Computed values

| Formula | Symmetry | Theory | Excess enthalpy over a mechanical mixture of Pna21 HgZnS$_{2}$ and Pna21 HgZnSe$_{2}$ [meV atom⁻¹] |
|---|---|---|---|
| Hg$_{4}$Zn$_{4}$Se$_{5}$S$_{3}$ | P1, no. 1 | vdW-DF3-opt1 | 1.656 |